Calculated properties

SevenNet-l3i5 (machine-learned potential) predicts that CsZnInF6 (P312) has a cell volume V of 179.7 Å³, a number of atoms in the cell of 9 and a volume per atom of 19.97 Å³. r2SCAN meta-GGA predicts that GdMgTl2 (P4/mmm) has a volume of the unit cell (4 atoms) of 101.2 Å³ and a volume per atom of 25.31 Å³.